Calculated properties

When HfFeNiAl (space group F4̄3m) is calculated with r2SCAN, the unscreened plasma energy of the conduction electrons is 3.63 eV, the lowest-energy plasmon is 17.12 eV, the solar energy absorption of an opaque layer is 49 %, the T_lum (film thickness 10 nm) is 30 % and the average interband ε₂ between 800 and 2500 nm is 29.
When Cs₂UBr₆ (space group Fm3̄m) is calculated with r²SCAN+U, the modulus of elasticity in shear is 5.3 GPa, the Young's modulus of elasticity is 13.6 GPa, the Poisson ratio is 0.29, the volumetric mass density is 4.62 g cm⁻³, the K is 10.7 GPa and the universal anisotropic index is 0.54.
When HfRu/Ge (111) is calculated with r2SCAN, the interfacial energy σ is 1.21 J/m^2.
We ran PBEsol on LaPtSb (space group P63mc) (remark: without LO-TO splitting) and found that its highest-frequency Γ mode without LO–TO splitting is 182 1/cm.
When a F_{O} center in Sr₆Pd₅O₁₅ (space group C2) (equilibrated with the material's decomposition phases, lattice site 4c (0.14, 0.85, 0.85)) is calculated with r²SCAN with HSE06 band edges, the E_form (EF at midgap) is 0.93 eV.
When Ti2FeRu5B2 (space group P4/mbm) is calculated with r2SCAN, the net spin moment is 0.0 μ_B/atom.
We ran HSE06 on the (210) surface of CaO2 (space group Pna21) (ending in O over Ca, from the bulk band edges) and found that its surface electron affinity is -0.2 eV.
When KRbU₂O₆ (space group Fm3̄m) is calculated with r2SCAN, the maximum atom-resolved spin moment is 0.884 μB.
When FeCoRh₂ (space group I4̄m2) is calculated with r2SCAN, the plasma frequency is 4.61 eV, the Fermi velocity vF (rms) is 3.89 ×10⁵ m/s, the λ × ρ0 is 10.8 ×10⁻¹⁶ Ω m², the min. plasma freq. is 4.44 eV, the largest principal plasma frequency is 4.69 eV and the electrical resistivity times electron mean free path (ρ·λ) for transport along the best axis is 10.4 ×10⁻¹⁶ Ω m².
We ran HSE03 on a V_{Au}⁰ center in CaLaAuCu (space group F4̄3m) (32-atom simulation cell) and found that its density of states N(E) averaged over approximately EF ± 0.4 eV is 0.611 states/eV per atom.
When Ge₀.₄Se₀.₃₉S₀.₂₁ glass is calculated with r²SCAN+rVV10 (remark: a learned potential made the glass), the specific mass is 4.07 g cm⁻³.
We ran r2SCAN on Cs2Cd(SeO3)2 (space group R-3m) and found that its K/μ is 2.20, its vl is 3.70 km/s, its shear wave velocity is 1.97 km/s, its average elastic wave velocity vm is 2.20 km/s, its TD is 246 K and its minimum phonon thermal conductivity is 0.60 W/m·K.
When Zr₆IrPd₅ (space group Immm) is calculated with r2SCAN, the orbital-resolved DOS at EF for Zr 4d (eV⁻¹ per Zr atom) is 1.27, the orbital-resolved DOS at EF for Ir 5d (eV⁻¹ per Ir atom) is 0.32 and the orbital-resolved DOS at EF for Pd 4d (eV⁻¹ per Pd atom) is 0.30.
When a random mixed crystal of Lu₀.₅La₁.₅O₃ (space group Ia3̄) is calculated with r2SCAN, the average first-neighbour La–O interatomic distance is 2.43 Å and the average first-neighbour Lu–O interatomic distance is 2.28 Å.
We ran HSE03+SOC on LaTaPO (space group P4/nmm) and found that its density of states N(E) averaged over approximately EF ± 0.2 eV is 0.337 states/eV per atom.
We ran r2SCAN on HfTcSn (space group I4/mmm) and found that its formation energy per atom is -0.4 eV/atom.
When Ni₃Pt (space group Pmmm) is calculated with PBEsol, the ωp for majority-spin electrons is 4.6 eV, the Fermi-level DOS of majority-spin electrons is 0.20 per eV per atom, the electron-phonon coupling strength in the majority-spin channel is 0.084, the spin-resolved λtr for the majority channel is 0.083, the plasma frequency of the minority-spin carriers is 4.2 eV and the N(EF) for minority spin is 1.42 per eV per atom.
We ran r2SCAN on Ca₂Ir₂Zn₃Ga (space group Cm) and found that its orbital-resolved DOS at EF for Ca 3d (eV⁻¹ per Ca atom) is 0.26, its orbital-resolved DOS at EF for Ir 5d (eV⁻¹ per Ir atom) is 0.39, its orbital-resolved DOS at EF for Zn 3d (eV⁻¹ per Zn atom) is 0.010, its orbital-resolved DOS at EF for Ga 4s (eV⁻¹ per Ga atom) is 0.062 and its orbital-resolved DOS at EF for Ga 4p (eV⁻¹ per Ga atom) is 0.43.
We ran r2SCAN on GaAl₃BAs₅ (space group R3m) ((0001) biaxial strain, ε = -1.5%) and found that its strain energy is 5.331 meV/atom and its average in-plane stress (tensile positive) is -2.760 GPa.
When Ir-193 Moessbauer spectrometry of PdIrVS₄ (space group Imma) is calculated with r2SCAN, the iridium isomer shift referenced to metallic iridium is -0.60 mm/s.
We ran r2SCAN on Zr₅InSi₃ (space group P6₃/mcm) (remark: metallic, and in good metals electrons carry most of the heat) and found that its K/μ is 2.67, its vl is 5.46 km/s, its shear wave velocity is 2.73 km/s, its average elastic wave velocity vm is 3.06 km/s, its TD is 340 K and its minimum phonon thermal conductivity is 0.85 W/m·K.
We ran r²SCAN with HSE06 band edges on a V_{Mg} center in monoclinic Ba₂MgSi₂O₇ and found that its double donor level (+2/+1) above Ev is 1.11 eV, its double donor level (+2/+1) below Ec is 5.14 eV, its double acceptor level (-1/-2) above Ev is 2.60 eV and its double acceptor level (-1/-2) below Ec is 3.65 eV.
We ran optB88-vdW on YbVO4 (space group I41/amd) and found that its formation energy per atom is -3.0 eV/atom.
When Fm-3m Cu(100) on Fd-3m Ge(100) is calculated with r²SCAN+rVV10, the d_min (film–substrate) is 2.36 Å and the interfacial dipole energy is 0.08 eV.
When orthorhombic Sr₂Ge (space group Pnma) is calculated with r2SCAN, the Fröhlich polaron constant α of conduction electrons is 0.584, the electron polaron binding energy Ep is 10 meV, the m*_pol (electron) is 0.29 m_0, the Fröhlich α (holes) is 0.764, the polaron binding energy Ep (holes) is 13 meV and the hole effective mass including the polaron correction is 0.44 m_0.
We ran r²SCAN with HSE06 band edges on a V_{O} center in SrLaInO₄ (space group Pca2₁) (Wyck. 4a, frac. coords. 0.03 0.46 0.78, most defect-favoring growth limit) (remark: further charges may be stable) and found that its formation energy (charge +2, Fermi level at VBM) is -3.55 eV, its formation energy (charge +1, Fermi level at VBM) is -1.09 eV and its formation energy (charge 0, Fermi level at VBM) is 1.61 eV.
When cubic BN (110)/SnWO₄ (010) is calculated with r²SCAN+rVV10 with HSE06 band edges, the VBM of BN relative to SnWO₄ is -1.89 eV and the CBM of BN relative to SnWO₄ is 2.13 eV.
We ran r2SCAN on NiPo (space group P6₃/mmc) and found that its rms Fermi velocity √⟨v_F²⟩ is 0.69 ×10⁶ m/s, its ω_log is 11 meV, its λ-weighted rms phonon frequency √⟨ω²⟩ is 13 meV, its λ⟨(ħω)²⟩ is 72 meV², its energy below which phonons contribute 50% of the EPC constant λ is 12 meV and its highest phonon energy ħω_max is 22 meV.
When SrN₆ (011)/LaLuO₃ (001) is calculated with r²SCAN+rVV10 with HSE06 band edges, the VBM of SrN₆ relative to LaLuO₃ is -0.12 eV and the CBM of SrN₆ relative to LaLuO₃ is -1.77 eV.
When an Oᵢ center in Sr₇Hf(BO₃)₆ (space group R3̄) is calculated with r²SCAN with HSE06 band edges (remark: further charges may be stable), the number of unpaired electrons per defect of charge 0 is 0.00, the number of unpaired electrons per defect of charge -1 is 1 and the number of unpaired electrons per defect of charge -2 is 0.00.
We ran r²SCAN+rVV10 on C₁₂H₂₀O₄ (space group P2₁) and found that its number of electrons in occupied 2p states per C atom is 2.8, its VBM-referenced center of mass of the occupied C 2p partial DOS is -5.19 eV, its number of electrons in occupied 1s states per H atom is 0.7, its VBM-referenced center of mass of the occupied H 1s partial DOS is -5.26 eV, its number of electrons in occupied 2p states per O atom is 4.6 and its VBM-referenced center of mass of the occupied O 2p partial DOS is -4.00 eV.
We ran r2SCAN on CoIr6B3 (space group P21/m) and found that its Vzz(Co) is 3.30 ×10²¹ V/m², its EFG asymmetry parameter η at the Co site is 0.65, its Co quadrupolar coupling magnitude is 33.5 MHz and its highest-frequency Co NQR line is 6.86 MHz.